DFT results

La6WO12 (0001) [R-3, No. 148], against: Si / HSE06, as a correction to r2SCAN+rVV10 / HSE06 depth of the valence band maximum below the vacuum level: 6.41 eV / surface EA (HSE06): 1.85 eV
Cs3TbBi2Te6 [C2/m, No. 12] / r2SCAN+rVV10 shifted to the HSE06 gap (remark: 4f levels left out) / calculated onset energy in excess of the band gap Eg: 0.22 eV / photon energy at which the direct absorption coefficient reaches 10 μm⁻¹: 2.51 eV / direct contribution to the absorption coefficient at 589 nm: 0.00 per μm / ideal solar conversion efficiency of a 0.5 micron thick PV cell without phonon-assisted absorption: 12.5 %
baddeleyite-type HfO2, Si atom occupying a Hf lattice site / r2SCAN with HSE06 band edges (remark: further charges may be stable) / (0/−) CTL above the VBM: 4.42 eV / (0/−) CTL below the CBM: 1.27 eV / (−/2−) CTL above the VBM: 4.91 eV
Ni4B2S6O25 [P-3, No. 147] / r2SCAN+U / Vzz at the B nucleus: -0.92 ×10²¹ V/m² / quadrupole asymmetry parameter for boron: 0.00 / absolute value of the nuclear quadrupole coupling constant of boron: 0.902 MHz / highest B NQR frequency: 0.451 MHz / Vzz at the S nucleus: 2.27 ×10²¹ V/m² / quadrupole asymmetry parameter for sulfur: 0.70
Ba2SiP2 [P2_1/c, No. 14] / r2SCAN+rVV10 / E_hull: 0.0 meV/atom / energy of cohesion: 4.39 eV per atom / mass per unit volume: 4.20 g cm⁻³
Sc2ZrPd [P4/mmm, No. 123] / r2SCAN / magnetization M: 0.00 Bohr magnetons per atom
BaNi2Fe2N4 [P21/m] / r2SCAN (remark: the magnetic order is undecided) / largest atomic magnetic moment: 2.79 Bohr magnetons / magnetization: 0.06 T / abs(P(EF)): 2 % / E(lowest non-FM order) − E(FM): -231 meV per magnetic atom
rock-salt CaO, F atom occupying an O lattice site / r2SCAN with HSE06 band edges (remark: further charges may be stable) / (+/0) CTL above the VBM: 5.27 eV / (+/0) CTL below the CBM: 0.04 eV